Calculated properties

Compound  Space group  Method  Remark  Result
tungsten chloride WCl4  P-1  r²SCAN+U+rVV10  -  cell volume (10 atoms) 246.1 Å³
AgLi3Ge2O6  P2_1  DFT (PBEsol)  -  cell volume 285.7 Å³; number of formula units Z 2
Ag5Si  P-62m  hybrid DFT (HSE06)  -  unit cell volume 102.5 Å³; number of atoms in the cell 6; volume per atom 17.09 Å³
calcium yttrium oxide CaY2O4  Fd-3m  DFT-LDA  -  unit cell volume 849.9 Å³; number of atoms in the cell 56
Ti3CN2  C2/m  DFT (PBEsol)  -  unit cell volume (Z = 4) 227.9 Å³
zirconium molybdenum nickel germanide ZrMoNi2Ge4  P4mm  SevenNet-l3i5 (machine-learned potential)  doubtful: it relaxed to a cell whose proportions differ from the given one's by over 8%  volume of the unit cell (8 atoms) 122.6 Å³
barium nickel indium oxide BaNiInO4  Pnma  r²SCAN+U  -  unit cell volume (28 atoms) 398.7 Å³
aluminum chromium selenide AlCrSe3  P-3m1  r²SCAN+rVV10  -  cell volume V (Z = 2) 226.2 Å³; volume per atom 22.62 Å³